Calculated properties

formula; symmetry; system; functional; remark; result
tetragonal K2TlGaO4; No. 82; -; r2SCAN meta-GGA; -; total magnetic moment per atom 0.00 Bohr magnetons per atom
triclinic AuInSe2; No. 2; -; r2SCAN+rVV10 shifted to the HSE06 gap; -; "refractive index (589 nm, 42° from c) 3.10; refractive index at 589 nm for light polarized at 20° to a 3.30; real part of the refractive index at 589 nm with the electric field 32° off the b axis 3.47"
K2NiF4-type calcium orthosilicate; No. 139; native O interstitial (O_i), in the growth limit that most favours this defect; r2SCAN with HSE06 band edges; -; midgap formation energy 2.90 eV
O3-NaRhO2; -; F-for-O substitution (FO); r2SCAN with HSE06 band edges; -; "0–0 transition energy for hole capture starting from charge state 0 1.80 eV; Franck–Condon relaxation energy on hole trapping by the 0 charge state 0.43 eV; avg. phonon energy (h⁺ capture at q = 0) 45 meV; lower bound on the electron–phonon coupling strength (Huang–Rhys S) for hole capture at defect charge 0 9.4; ΔE_b (classical, nonradiative hole capture, q = 0) 1.11 eV; emission maximum assuming radiative hole capture by a center of charge 0 1.37 eV"
rhombohedral ZnGaAsS; No. 160; As vacancy (VAs), in the growth limit that most favours this defect; r2SCAN with HSE06 band edges; further charges may be stable; E_f(q = -3, E_F = E_VBM) 6.85 eV
D024 HfPt3; -; -; r2SCAN meta-GGA; -; "Hf 5d projected DOS at the Fermi level (states/eV per Hf atom) 0.046; Pt 5d projected DOS at the Fermi level (states/eV per Pt atom) 0.059"
Ag2InSnTe4; I-42m; -; r2SCAN+rVV10; -; "tin electric field gradient (V_zz) 1.63 ×10²¹ V/m²; EFG asymmetry parameter η at the Sn site 0.00; tellurium electric field gradient (V_zz) -27.3 ×10²¹ V/m²; EFG asymmetry parameter η at the Te site 0.98"
tetragonal Fe4Co3; No. 139; -; r2SCAN meta-GGA; -; "elastic stiffness constant C11 302 GPa; elastic stiffness constant C12 151 GPa; elastic stiffness constant C13 145 GPa; elastic stiffness constant C33 295 GPa; elastic stiffness constant C44 139 GPa; elastic stiffness constant C66 145 GPa"